Computed values

1. WPt12Ga3 (P4/mmm): r2SCAN resistivity × MFP, worst axis 46.7 ×10⁻¹⁶ Ω m², spin polarization of the current 15 %
2. V<sub>5</sub>Ge<sub>3</sub> (P6<sub>3</sub>/mcm): r2SCAN with spin–orbit coupling spin magnetisation 0.17 T
3. La<sub>2</sub>RhGe<sub>3</sub> (Fmmm): r2SCAN average Bader volume per La atom 22.5 Å³, average Bader volume per Rh atom 24.0 Å³, average Bader volume per Ge atom 22.9 Å³
4. Ag2InAlTe4 (I-4), electrons: HSE06 with spin–orbit coupling Seebeck coefficient at 900 K and a carrier concentration of 1e+18 cm⁻³ -402 μV/K, Seebeck coefficient at 900 K and a carrier concentration of 1e+19 cm⁻³ -222 μV/K, Seebeck coefficient at 900 K and a carrier concentration of 1e+20 cm⁻³ -124 μV/K
5. Zn<sub>2</sub>TeSe (Cm), selenium self-interstitial, in the growth that favours it most: r2SCAN+rVV10 with HSE06 band edges defect formation energy E^f for a mid-gap Fermi level 2.74 eV
6. NaLiSb<sub>2</sub>S<sub>4</sub> (C2): r2SCAN principal EFG component V<sub>zz</sub> at the Na site 0.21 ×10²¹ V/m², asymmetry parameter η of the Na EFG tensor 0.16, magnitude of the Na quadrupole coupling constant 0.529 MHz, Na NQR frequency ν<sub>NQR</sub> (highest line) 0.266 MHz, principal EFG component V<sub>zz</sub> at the Li site 0.047 ×10²¹ V/m², asymmetry parameter η of the Li EFG tensor 0.87
7. TaRhB<sub>3</sub> (Cmcm): r2SCAN L* 79, CIELAB a* (+ red, − green) -3, yellowness (b*) 3, CIE 1976 a,b chroma 4
8. vanadium trifluoride (Pm-3m): PBEsol+DMFT largest long-lived d-shell local moment in the paramagnetic state 1.958 μ_B, largest unscreened (instantaneous) d-shell local moment 2.078 μ_B
9. Sc2NbSi2 (P4/mbm): PBEsol+DMFT largest long-lived d-shell local moment in the paramagnetic state 0.324 μ_B, largest unscreened (instantaneous) d-shell local moment 1.815 μ_B
10. VMoZn4 (F-43m): r2SCAN mean Bader charge on vanadium atoms 0.89 e, mean Bader charge on molybdenum atoms 0.10 e, mean Bader charge on zinc atoms -0.25 e
11. BaOs<sub>2</sub>O<sub>8</sub> (C2/m): r2SCAN+rVV10 shifted to the HSE06 gap RI at 589 nm (vibration direction 30° from a) 2.15, refractive index n along [010] at λ = 589 nm 2.19, principal refractive index at 589 nm (axis inclined 48° to c) 2.32
12. Ti<sub>2</sub>TaNb<sub>8</sub> (C2/m): r2SCAN Nb–Nb nearest-neighbor distance 2.68 Å, first-neighbor distance r(Ti–Nb) 2.80 Å, first-neighbor distance r(Ta–Nb) 2.85 Å
13. Li4V3OF11 (P1): r2SCAN+U (remark: without scattering by spins) r2SCAN+U phonon thermal conductivity in the a direction at 300 K from Boltzmann transport theory 2.15 W/(m K), r2SCAN+U phonon thermal conductivity in the b direction at 300 K from the Boltzmann transport equation 2.33 W/(m K), c-axis lattice thermal conductivity at 300 K from the Boltzmann transport equation with r2SCAN+U 1.78 W/(m K), maximum directional κ<sub>L</sub> at 300 K from the r2SCAN+U phonon Boltzmann transport equation 2.36 W/(m K), directionally averaged isotopically pure lattice thermal conductivity κ<sub>lat</sub> at 300 K from the Boltzmann transport equation with r²SCAN+U 2.11 W/(m K)
14. CaCoPN (P4/nmm): r2SCAN first-neighbor distance r(P–N) 1.64 Å, first-neighbor distance r(Co–P) 2.18 Å, first-neighbor distance r(Ca–N) 2.38 Å
15. Cs<sub>3</sub>In<sub>2</sub>Br<sub>9</sub> (P6<sub>3</sub>/mmc): r2SCAN+rVV10 in-plane electron effective mass m*<sub>ab</sub> 0.63 m_e, electron effective mass m<sub>e</sub>* along the c direction 1.2 m_e
16. trigonal Se (P3121), +1.5% uniaxial strain along [1-100]: r2SCAN+D3(BJ) (remark: doubtful: it relaxed to a cell whose proportions differ from the given one's by over 8%) lowest Γ-point phonon frequency excluding acoustic modes (imaginary reported as negative) 105.2 cm-1